Computed values

At the r2SCAN meta-GGA level, the (10-10) surface of Er3CuSnS7 [P63] (ending in half a plane of Cu over S) shows a surface energy per unit area of 0.59 J/m².

At the r2SCAN meta-GGA level, the (100) surface of SrIr2As2 [P4/nmm] shows a surface energy per unit area of 0.70 J/m².